| crystal | symmetry | system | functional | result |
|---|---|---|---|---|
| Cu2FeAsO6 | P1 | 600 K | r2SCAN+U | frequency below which heat is carried (50%) 80 cm-1; frequency below which heat is carried (90%) 211 cm-1 |
| cadmium beryllium zinc oxide CdBeZn2O4 | I-42m | - | r2SCAN+rVV10 | hole mass (harmonic mean over directions) 0.706 m_e |
| Sc-Mg-Ti compound Sc2Mg2Ti | I4/mmm | - | r2SCAN | absorption of a small sphere in water (400 to 700 nm) 17 μm²/μm³; absorption of a small sphere in water (700 to 1350 nm) 4.2 μm²/μm³ |
| MgO | Ibam | - | r2SCAN | isochoric specific heat at 298 K 0.897 J/(g K) |
| Ni4PdAlP | P4/mmm | - | r2SCAN | electrons per atom (filled shells, Ni 3d) 8.9; band centre from the Fermi level (filled shells, Ni 3d) -2.13 eV; electrons per atom (filled shells, Pd 4d) 9.3; band centre from the Fermi level (filled shells, Pd 4d) -4.03 eV; electrons per atom (filled shells, Al 3p) 2.3; band centre from the Fermi level (filled shells, Al 3p) -4.25 eV |
| GeH3Br | Cmc21 | - | PBEsol+D3(BJ) | formation energy -0.3 eV/atom |
| Mn2Co4GeP | I41/amd | - | r2SCAN | shear modulus 101 GPa; Young's modulus 264 GPa |
| NaBiGeTe3 | P3m1 | - | AMSET without the carriers' screening of phonons (r2SCAN's bands fitted to HSE06's, with spin-orbit coupling) | mobility of electrons at 600 K by AMSET 35 cm²/(V s); peak power factor with electrons at 600 K by AMSET 7.1 μW/(cm K²); Seebeck coefficient with 10¹⁹ electrons per cm³ at 600 K by AMSET -277 μV/K; peak figure of merit with electrons at 600 K for an assumed lattice 0.34; mobility of electrons at 600 K by AMSET along the second-best axis 52 cm²/(V s); rate at which polar phonons scatter electrons in the pure crystal at 600 K 131.9 per ps |